{"compound": "Rh6FeCr5", "space_group": "Immm", "method": "r2SCAN meta-GGA", "Cr 3d contribution to N(EF) in states per eV per Cr atom": 0.89, "Fe 3d contribution to N(EF) in states per eV per Fe atom": 0.90, "Rh 4d contribution to N(EF) in states per eV per Rh atom": 0.66}
{"compound": "Ti2MoAl", "space_group": "P4/mmm", "method": "r2SCAN meta-GGA", "Ti 3d contribution to N(EF) in states per eV per Ti atom": 0.63, "Mo 4d contribution to N(EF) in states per eV per Mo atom": 0.58, "Al 3p contribution to N(EF) in states per eV per Al atom": 0.28}
{"compound": "I", "space_group": "Immm", "method": "r²SCAN+rVV10", "I 5p contribution to N(EF) in states per eV per I atom": 0.46}
{"compound": "AlZnPdCa", "space_group": "R3m", "method": "r2SCAN meta-GGA", "Ca 3d contribution to N(EF) in states per eV per Ca atom": 0.36, "Pd 4d contribution to N(EF) in states per eV per Pd atom": 0.19, "Zn 3d contribution to N(EF) in states per eV per Zn atom": 0.010, "Al 3p contribution to N(EF) in states per eV per Al atom": 0.71}